Formula; Symmetry; System; Theory; Remark; Result
monoclinic UB₂O₆; C2, monoclinic; 2D form, 1 monolayer; rVV10; -; cleavage energy 0.41 J m⁻²
tetragonal MgCdGe₂As₄; I4̄, tetragonal; erbium replacing cadmium, at the defect's most favorable μ limit; r2SCAN+rVV10 with HSE06 band edges; -; "defect formation energy of the +1 charge state for E_F at the valence band edge 1.37 eV; defect formation energy of the 0 charge state for E_F at the valence band edge 2.48 eV; defect formation energy of the -1 charge state for E_F at the valence band edge 3.93 eV"
cubic double perovskite Sr₂AlTaO₆; -; -1.2% [001] uniaxial strain; BEEF-vdW; -; average volume per atom 12.1 Å³/atom
hexagonal LaZnAl₁₁O₁₉; P6₃mc, hexagonal; -; r2SCAN+SOC; -; "hole-band spin splitting 3 meV; conduction band spin-splitting energy 0.00 meV"
rhombohedral CaMg₂Au₄In; R3̄m, rhombohedral; -; r²SCAN; -; resistivity–mean free path product along the worst axis 13.6 ×10⁻¹⁶ Ω m²
monoclinic CsRbIn₂As₂O; Cm, monoclinic; -; rSCAN; doubtful: it includes the strain energy of another functional's geometry; formation enthalpy -0.91 eV atom⁻¹
orthorhombic In₃GaN₄; Pmn2₁, orthorhombic; -; r²SCAN; -; "volumetric mass density 6.77 g/cc; energy relative to the most stable decomposition products 15 meV per atom; cohesive energy per atom 3.87 eV atom⁻¹"
rhombohedral SrAl₂Sb₂O₇; R32, rhombohedral; -; r²SCAN; -; m_e* in the ab plane 0.59 m0
SrSc2O4; Pnma; -; r²SCAN; -; "mean net atomic charge of Sr from Bader analysis 1.56 e; mean net atomic charge of Sc from Bader analysis 2.08 e; mean net atomic charge of O from Bader analysis -1.43 e"
tetragonal SrCa₂YPt; P4/mmm, tetragonal; -; r²SCAN; -; "Ca quadrupolar coupling constant C_Q (absolute value) 5.31 MHz; highest Ca NQR frequency 1.14 MHz; principal component of the electric field gradient at the yttrium site -9.89 ×10²¹ V/m²; electric field gradient asymmetry η at the yttrium nucleus 0.00"
tetragonal Nb₃Ag₂; I4/mmm, tetragonal; -; r²SCAN; -; resistivity–mean free path product along the worst axis 13.8 ×10⁻¹⁶ Ω m²
monoclinic Cs₃Ba₂PaTe₆; C2/m, monoclinic; -; r2SCAN+rVV10; -; "energy above the hull (EAH) 0.0 meV per atom; cohesive energy per atom 3.95 eV atom⁻¹; volumetric mass density 5.14 g/cc; formation energy per atom including spin-orbit coupling -1.565 eV atom⁻¹"
tetragonal Pd₃NiZn₂; P4/mmm, tetragonal; -; OFR2; -; computed energy gap 0.00 eV
cubic ZnIr₂Se₄; Fd3̄m, cubic; holes; r2SCAN+SOC; The undoped crystal's own electrons and holes change the coefficient by 10 μV/K or more up to 10¹⁸ per cm³ at 600 K and up to 10¹⁹ at 900 K, and the second set's often at heavier doping and lower temperature too. Those values, of which some even have their sign reversed, hang on the gap, and on giving electrons and holes the same relaxation time. r2SCAN usually makes a gap too narrow. HSE06 gives these bands a gap of 1.59 eV; "Seebeck coefficient α for a doping density of 1e+18/cm³ at 900 K -244 uV/K; Seebeck coefficient α for a doping density of 1e+19/cm³ at 900 K 454 uV/K; Seebeck coefficient α for a doping density of 1e+20/cm³ at 900 K 414 uV/K; Seebeck coefficient α for a doping density of 1e+21/cm³ at 900 K 216 uV/K"
hexagonal Co₆CuP₄; P6̄m2, hexagonal; -; r²SCAN; -; "rigidity modulus 98.8 GPa; elastic modulus (E) 259 GPa; Poisson ratio (ν) 0.31; volumetric mass density 7.51 g/cc; B 226 GPa; universal anisotropy index A^U 0.09"
triclinic Si₂P₂H₇; P1̄, triclinic; -; r²SCAN; -; computed energy gap 2.88 eV
hexagonal CePdSb; P6₃/mmc, hexagonal; -; LDA; -; average volume per atom 22.7 Å³/atom
tetragonal Ca₂Pt₃ZnSi₄; P4̄m2, tetragonal; -; PBEsol+SOC; -; "transition temperature T_c calculated with μ* set to 0.10 1.9 K; transition temperature T_c calculated with μ* set to 0.16 0.65 K"
orthorhombic Na₃AlAs₂; Ibam, orthorhombic; -; r2SCAN+rVV10; -; bulk modulus K 25 GPa
γ-ZrH; P42/mmc; (101) surface, 8.1 Å film; LDA; -; surface energy γ 1.83 J m⁻²
Zr2CoRhSb2; Pm; -; r²SCAN; -; non-SOC r2SCAN band gap 1.02 eV
tetragonal Ti₂TaNbC₄; P4mm, tetragonal; -; PET-MAD-S 1.6 (machine-learned potential); -; "second-order elastic constant C44 142.2 GPa; Poisson's ratio from the Hill-averaged bulk and shear moduli 0.211; longitudinal acoustic velocity (polycrystalline average) 7.723 km/s; polycrystalline shear wave velocity 4.674 km/s; Debye temperature (elastic) 697.5 K"
I4/mcm Pt3Ge(101) on I-42d AgInTe2(001); -; -; r2SCAN+rVV10 with HSE06 band edges; this method failed a lab check: a barrier's change between two metals on one substrate; "φ_Bn 0.38 eV; φ_Bp 0.42 eV"
CaAs2P; P-1; -; the study of doping limits (r2SCAN+rVV10, against HSE06's band edges); -; "n-type doping limit below the CBM -0.67 eV; p-type dopability limit above the valence band edge -1.29 eV; higher of the two doping limits, each measured into the gap from its band edge -0.67 eV"